DFT results

crystal  space group  method  result
BiGaO3  Cm, monoclinic  LDA  conventional cell volume 127.4 Å³; number of atoms in the cell 10
MgSc2Si2  P4/mbm  PET-OMat-S (machine-learned potential)  volume of the unit cell (Z = 2) 187.1 Å³
As4TeTh5  C2/m, monoclinic  r²SCAN  cell volume (Z = 2) 560.4 Å³
Ga3AlP2N2  Pm  GGA-PBEsol  volume of the unit cell (8 atoms) 121.5 Å³; volume per atom 15.18 Å³